At the DFT (r2SCAN) level, orthorhombic Ba4GaON3 (Pbca) shows an energy above hull (E_hull) of 50 meV per atom, an E_coh of 4.24 eV per atom and a theoretical density of 5.87 g cm⁻³.

At the r2SCAN+U level, rhombohedral HgIn2NpI6 (R3) shows an energy above hull (E_hull) of 144 meV per atom and a theoretical density of 4.85 g cm⁻³.

At the DFT (r2SCAN) level, Ra(OH)2·H2O (P21/m) shows an energy above hull (E_hull) of 0.0 meV per atom, an E_coh of 3.99 eV per atom, a theoretical density of 5.06 g cm⁻³ and an energy of formation including the spin-orbit interaction of -1.575 eV per atom.

According to r2SCAN+rVV10, triclinic C13H10F2N2O3 (P-1) has an energy above hull (E_hull) of 263 meV per atom, an E_coh of 5.16 eV per atom and a theoretical density of 1.60 g cm⁻³.

According to r2SCAN+rVV10, orthorhombic Ag(NH3)2F·2NH3 (Pnna) has an energy above hull (E_hull) of 37 meV per atom, an E_coh of 3.35 eV per atom and a theoretical density of 2.17 g cm⁻³.

According to r2SCAN+rVV10, orthorhombic C5H8LiNO4 (P212121) has an energy above hull (E_hull) of 94 meV per atom, an E_coh of 4.68 eV per atom and a theoretical density of 1.60 g cm⁻³.

According to r2SCAN+rVV10, monoclinic Rb2CdP2S6 (P21/c) has an energy above hull (E_hull) of 0.0 meV per atom, an E_coh of 3.48 eV per atom and a theoretical density of 3.12 g cm⁻³.

According to r2SCAN+U, monoclinic Mn2Pd3O8 (C2/m) has an energy above hull (E_hull) of 116 meV per atom and a theoretical density of 6.05 g cm⁻³.

According to DFT (r2SCAN), monoclinic Mg2MnTiN4 (P2/m) has an energy above hull (E_hull) of 22 meV per atom, an E_coh of 5.00 eV per atom and a theoretical density of 4.57 g cm⁻³.

At the r2SCAN+rVV10 level, triclinic C16H20Mo6N6NiO22 (P-1) shows an energy above hull (E_hull) of 152 meV per atom, an E_coh of 5.14 eV per atom and a theoretical density of 2.95 g cm⁻³.

According to r2SCAN+rVV10, monoclinic K2Tl3GaI6 (C2/m) has an energy above hull (E_hull) of 50 meV per atom, an E_coh of 2.67 eV per atom, a theoretical density of 5.12 g cm⁻³ and an energy of formation including the spin-orbit interaction of -0.903 eV per atom.

At the DFT (r2SCAN) level, monoclinic Na3CrH7 (Cm) shows an energy above hull (E_hull) of 34 meV per atom, an E_coh of 2.30 eV per atom and a theoretical density of 1.90 g cm⁻³.

According to r2SCAN+rVV10, triclinic C10H10N4O2 (P-1) has an energy above hull (E_hull) of 278 meV per atom, an E_coh of 4.93 eV per atom and a theoretical density of 1.52 g cm⁻³.

At the r2SCAN+U level, triclinic CaVF6 (P-1) shows an energy above hull (E_hull) of 0.0 meV per atom and a theoretical density of 2.83 g cm⁻³.

According to r2SCAN+rVV10, monoclinic Rb6HBr3Cl2 (C2/m) has an energy above hull (E_hull) of 15 meV per atom, an E_coh of 2.98 eV per atom and a theoretical density of 3.14 g cm⁻³.

According to DFT (r2SCAN), orthorhombic CmVS3 (Pnma) has an energy above hull (E_hull) of 17 meV per atom, an E_coh of 5.20 eV per atom, a theoretical density of 6.94 g cm⁻³, a total moment μ_tot of 5 μB per formula unit and an energy of formation including the spin-orbit interaction of -1.719 eV per atom.

When YS2 (phase not stated) is measured, the density is 4.25 g/cm³. At the DFT (r2SCAN) level, monoclinic yttrium disulfide (C2/m) shows an energy above hull (E_hull) of 3 meV per atom, an E_coh of 5.35 eV per atom and a theoretical density of 3.69 g cm⁻³.

At the DFT (r2SCAN) level, monoclinic Am(CN2)Cl (P21/m) shows an energy above hull (E_hull) of 0.0 meV per atom, an E_coh of 5.29 eV per atom, a theoretical density of 7.02 g cm⁻³ and an energy of formation including the spin-orbit interaction of -1.164 eV per atom.

According to r2SCAN+U, monoclinic K2CePuO4 (P2/m) has an energy above hull (E_hull) of 0.0 meV per atom and a theoretical density of 6.16 g cm⁻³.

At the DFT (r2SCAN) level, triclinic AgRuO4 (P-1) shows an energy above hull (E_hull) of 49 meV per atom, an E_coh of 4.05 eV per atom and a theoretical density of 6.00 g cm⁻³.

According to DFT (r2SCAN), KZn2(BO3)Br2 (R32) has an energy above hull (E_hull) of 0.0 meV per atom, an E_coh of 4.28 eV per atom and a theoretical density of 3.19 g cm⁻³.

At the r2SCAN+U level, rhombohedral RbHg2UI6 (R-3) shows an energy above hull (E_hull) of 178 meV per atom and a theoretical density of 5.17 g cm⁻³.

At the DFT (r2SCAN) level, LiAgBi2S4 (P2/m) shows an energy above hull (E_hull) of 8 meV per atom, an E_coh of 3.18 eV per atom, a theoretical density of 6.23 g cm⁻³ and an energy of formation including the spin-orbit interaction of -0.493 eV per atom.

At the r2SCAN+U+rVV10 level, rhombohedral Na2PbVCl6 (R3) shows an energy above hull (E_hull) of 51 meV per atom, a theoretical density of 3.45 g cm⁻³ and an energy of formation including the spin-orbit interaction of -1.658 eV per atom.